Simulation summary

Task: estimate the DFT-PBEsol result for rhombohedral Fe3Ga2 (R-3m).
Answer: current-weighted average electron MFP ⟨ℓ⟩ at 300 K 12 nm and net majority-spin polarisation of the electric current 81 %